Simulation summary

| Formula | Space group | Functional | Result |
|---|---|---|---|
| OII-hafnium dioxide | - | r²SCAN | conventional cell volume 117.2 Å³; number of atoms in the cell 12; volume per atom 9.771 Å³ |
| tetragonal Cs<sub>2</sub>FBr | P4/mmm, #123 | PET-MAD-S 1.6 (machine-learned potential) | conventional cell volume (Z = 1) 162.1 Å³ |